1. lithium lanthanum tin telluride (LiLa3SnTe3) (#9): r²SCAN+rVV10 volume of the unit cell 949.4 Å³, number of formula units Z 4
2. ditantalum pentoxide (#5): r2SCAN volume of the unit cell 157.1 Å³, number of formula units Z 2
3. Ge2SnSe2Te (#44): rev-vdW-DF2 volume of the unit cell (Z = 2) 326.6 Å³
4. zinc iridium bromide (ZnIrBr6) (#147): PET-OMAD-S (machine-learned potential) volume of the unit cell 612.1 Å³, number of formula units Z 3
5. KRbInCuCl6 (#216): PBEsol volume of the unit cell (40 atoms) 994.1 Å³
6. intermetallic Ta13W6Pb (#139): r²SCAN+rVV10 volume of the unit cell (Z = 4) 1417 Å³
7. LaNiBi (F-43m): HISS+SOC volume of the unit cell (Z = 4) 298.2 Å³
8. francium thallium copper bromide (Fr2TlCuBr6) (#225): r²SCAN+rVV10 volume of the unit cell 1286 Å³, number of formula units Z 4, volume per atom 32.14 Å³
9. Pb3SeTe2 (#156): r2SCAN volume of the unit cell 258.8 Å³, number of atoms in the cell 6, volume per atom 43.13 Å³
10. strontium arsenide (Sr2As) (#139): r2SCAN volume of the unit cell 394.7 Å³, number of formula units Z 4
11. BaLa2SnOS (P4/nmm): r²SCAN+rVV10 volume of the unit cell 344.9 Å³, number of atoms in the cell 12
12. Co(C6H6O2N4S)2(NO3)2 (P-1): r2SCAN volume of the unit cell (Z = 1) 527.3 Å³
13. CdZnCl2Br2 (#8): PBE+D3(BJ) volume of the unit cell 302.5 Å³, number of formula units Z 2
14. cesium lithium silver fluoride (Cs2LiAg3F6) (#5): PBEsol volume of the unit cell (24 atoms) 414.5 Å³, volume per atom 17.27 Å³
15. vanadium gallium fluoride (VGaF3) (#221): PBEsol volume of the unit cell 67.43 Å³, number of atoms in the cell 5, volume per atom 13.49 Å³
16. Pb2Cd2SnS5 (I4mm): GAM volume of the unit cell (20 atoms) 528.4 Å³, volume per atom 26.42 Å³
17. lead bismuth selenide (Pb3Bi2Se6) (#166): optB86b-vdW volume of the unit cell (hexagonal axes) 958.6 Å³, number of atoms in the cell 33
18. palladium sulfide (PdS5) (#12): r2SCAN (remark: doubtful: it relaxed to a cell whose proportions differ from the given one's by over 8%) volume of the unit cell 251.2 Å³, number of atoms in the cell 12
19. Be3O2F2 (#36): r²SCAN+rVV10 volume of the unit cell 224.8 Å³, number of atoms in the cell 28
20. RhTeS2 (C2/m): r2SCAN volume of the unit cell (8 atoms) 169.4 Å³, volume per atom 21.17 Å³
21. 2H-CuGaO2 (P63/mmc): LDA volume of the unit cell (8 atoms) 84.87 Å³
22. In6GaP4As3 (R3m): r2SCAN volume of the unit cell (hexagonal axes, 42 atoms) 1096 Å³
23. intermetallic Ru2BiPb3 (#12): HSE06 volume of the unit cell (24 atoms) 604.5 Å³
24. hafnium titanium carbide (Hf2TiC3) (#164): r2SCAN volume of the unit cell (Z = 1) 70.36 Å³, volume per atom 11.73 Å³
25. hafnium iron nickel arsenide (Hf4FeNiAs2) (#6): PET-OMat-S (machine-learned potential) volume of the unit cell (Z = 1) 138.6 Å³
26. scandium indium nitride (Sc5InN6) (#12): PBEsol volume of the unit cell 275.3 Å³, number of formula units Z 2
27. Hg3TeSe2 (#44): r2SCAN volume of the unit cell 376.8 Å³, number of formula units Z 2
28. intermetallic Mg3Rh2Ni (#65): r²SCAN+rVV10 volume of the unit cell (Z = 2) 171.2 Å³
29. gallium aluminum telluride (GaAl2Te3) (#12): r2SCAN volume of the unit cell (Z = 4) 786.7 Å³
30. YAsSe (I4/mmm): r2SCAN volume of the unit cell 268.0 Å³, number of formula units Z 4, volume per atom 22.33 Å³
31. MoSSe (#58): HSE06+D3 volume of the unit cell (12 atoms) 226.8 Å³
32. NaSr7Rh8Te8O48 (#5): r2SCAN volume of the unit cell (144 atoms) 2020 Å³, volume per atom 14.03 Å³